Calculated properties

crystal	symmetry	case	functional	remark	result
hexagonal FeMnP	No. 189	-	r²SCAN	metallic, and in good metals electrons carry most of the heat	Pugh ratio (K/G) 1.71; speed of sound (longitudinal) 7.03 km/s; transverse sound velocity 4.03 km/s; mean sound speed 4.48 km/s; Debye temperature 590 K; minimum phonon thermal conductivity 1.6 W m⁻¹ K⁻¹
Cd0.629Mg0.371Te	F-43m	random alloy	HSE06	-	computed band-gap energy (incl. SOC) 1.91 eV; computed band gap bowing parameter 0.23 eV
SnLaSbO6	No. 149	-	r²SCAN	-	frequency of the most intense Raman mode 671 cm⁻¹; area percentage of the strongest Raman peak 49; Raman scattering efficiency S of the strongest mode 160 ×10⁻⁹ per cm per sr; sum of the scattering efficiencies of all Raman lines 340 ×10⁻⁹ per cm per sr; mean ε_∞ 3.69
NbRhPdAu	I-4m2	-	r²SCAN	-	bare intraband plasma frequency ħω_p 4.60 eV; minimum Drude plasma frequency over polarization directions 4.33 eV; lowest bulk plasmon energy 10.31 eV; opaque-surface solar absorptance α_sol 43 %; visible transmittance T_vis at a film thickness of 10 nm 16 %; bandwidth of hyperbolic dispersion 0.00 eV